{"formula": "orthorhombic copper titanium telluride (Cu2TiTe3)", "sg": "Imm2", "xc": "DFT (r2SCAN)", "cell volume V [Å³]": 326.2, "number of formula units Z": 2}
{"formula": "Lu2Hf2O7", "sg": "Ama2", "xc": "hybrid DFT (HSE06)", "volume of the unit cell [Å³]": 554.0, "number of formula units Z": 4, "volume per atom [Å³]": 12.59}
{"formula": "Cs2VI4Br2", "sg": "P-1", "xc": "r²SCAN+U+rVV10", "unit cell volume (9 atoms) [Å³]": 346.7}
{"formula": "Cd5ZnSe5Te", "sg": "P3", "xc": "DFT (PBEsol)", "unit cell volume [Å³]": 336.8, "number of atoms in the cell": 12, "volume per atom [Å³]": 28.07}
{"formula": "rhombohedral CuIn4P4Se", "sg": "R3m", "xc": "hybrid DFT (HSE06)", "conventional cell volume (hexagonal axes) [Å³]": 739.0, "number of formula units Z": 3, "volume per atom [Å³]": 24.63}
{"formula": "monoclinic nickel manganese oxide (Ni2Mn3O8)", "sg": "C2/m", "xc": "r²SCAN+U", "volume of the unit cell [Å³]": 259.0, "number of formula units Z": 2}
{"formula": "tetragonal barium ruthenium phosphide (BaRu2P2)", "sg": "I4/mmm", "xc": "DFT (r2SCAN)", "cell volume V [Å³]": 199.3, "number of formula units Z": 2}
{"formula": "B2 NiMn", "sg": "Pm-3m", "xc": "SevenNet-l3i5 (machine-learned potential)", "unit cell volume (Z = 1) [Å³]": 24.83}
{"formula": "InGaS3", "sg": "Cmc21", "xc": "HSE06+D3", "unit cell volume (Z = 4) [Å³]": 430.0}
{"formula": "tetragonal intermetallic Sc2Ir", "sg": "I4/mmm", "xc": "hybrid DFT (HSE06)", "unit cell volume [Å³]": 120.8, "number of formula units Z": 2}
{"formula": "Sr2NiIr3Sb4", "sg": "P-4m2", "xc": "DFT (r2SCAN)", "cell volume V (Z = 1) [Å³]": 220.1}
{"formula": "Ta2BS2", "sg": "P-3m1", "xc": "DFT (PBE)", "unit-cell volume [Å³]": 92.00, "number of atoms in the cell": 5, "volume per atom [Å³]": 18.40}
{"formula": "triclinic RbCdIrI2Br2Cl2", "sg": "P1", "xc": "r²SCAN+D3(BJ)-ATM+SOC", "cell volume V (9 atoms) [Å³]": 305.1}
{"formula": "tetragonal lanthanum yttrium vanadium oxide (LaYV2O8)", "sg": "I-4m2", "xc": "hybrid DFT (HSE06)", "unit cell volume (24 atoms) [Å³]": 340.3}
{"formula": "triclinic C8H24N4O20P4", "sg": "P-1", "xc": "r²SCAN+rVV10", "volume of the unit cell [Å³]": 541.8, "number of atoms in the cell": 60}
{"formula": "rhombohedral platinum telluride (Pt3Te8)", "sg": "R-3", "xc": "MACE-MPA-0 (machine-learned potential)", "volume of the unit cell (hexagonal axes) [Å³]": 872.4, "number of formula units Z": 3, "volume per atom [Å³]": 26.44}
{"formula": "cubic intermetallic PtCuIr", "sg": "F-43m", "xc": "DFT (PBEsol)", "cell volume V (12 atoms) [Å³]": 181.4}
{"formula": "orthorhombic In3BP3Sb", "sg": "Amm2", "xc": "DFT (PBEsol)", "unit cell volume [Å³]": 373.5, "number of formula units Z": 2}
{"formula": "monoclinic vanadium fluoride (V2F5)", "sg": "C2/c", "xc": "r²SCAN+U", "conventional cell volume [Å³]": 351.7, "number of formula units Z": 4}
{"formula": "Mn3Co20B6", "sg": "Fm-3m", "xc": "DFT (r2SCAN)", "unit cell volume (116 atoms) [Å³]": 1137}
{"formula": "rhombohedral lithium tantalum niobium oxide (Li2TaNbO6)", "sg": "R3", "xc": "DFT (PBE)", "conventional cell volume (hexagonal axes) [Å³]": 325.7, "number of formula units Z": 3}
{"formula": "monoclinic CaNiGe2O6", "sg": "P2_1/c", "xc": "r²SCAN+U", "volume of the conventional unit cell (40 atoms) [Å³]": 465.6, "volume per atom [Å³]": 11.64}
{"formula": "BaSr2SnO", "sg": "P4/mmm", "xc": "DFT (PBEsol)", "cell volume (5 atoms) [Å³]": 142.0}
{"formula": "trigonal intermetallic Ti2Fe2RhSn", "sg": "P-3m1", "xc": "DFT (r2SCAN)", "cell volume [Å³]": 86.04, "number of formula units Z": 1}